| Crystal | Space group | Method | Result |
|---|---|---|---|
| CaBe2BN3 | Amm2 | r2SCAN+rVV10 | volume of the conventional unit cell (Z = 2) 160.4 Å³ |
| Sc₃ZnIn₃Si₂ (scandium zinc indium silicide) | P-62m | PBEsol | volume of the conventional unit cell 172.5 Å³; number of formula units Z 1; volume per atom 19.16 Å³ |
| TaNb₄CN₄ | Amm2 | PBE | volume of the conventional unit cell (Z = 2) 220.9 Å³; volume per atom 11.04 Å³ |
| Fe2P-type Pt₂Ge | - | PET-OMat (a learned potential that was trained on PBE), at its own relaxed structure and not DFT's | volume of the conventional unit cell (Z = 3) 143.1 Å³ |
| HfOsGe (hafnium osmium germanide) | Ima2 | r2SCAN | volume of the conventional unit cell 584.3 Å³; number of atoms in the cell 36; volume per atom 16.23 Å³ |
| 3R-niobium disulfide | - | rev-vdW-DF2 | volume of the conventional unit cell (hexagonal axes, 9 atoms) 173.5 Å³ |
| Li2Ba2PBi | P-6m2 | HSE06 | volume of the conventional unit cell 175.2 Å³; number of atoms in the cell 6 |
| Sr2TeS | R-3m | r2SCAN+rVV10 | volume of the conventional unit cell (hexagonal axes) 382.1 Å³; number of formula units Z 3 |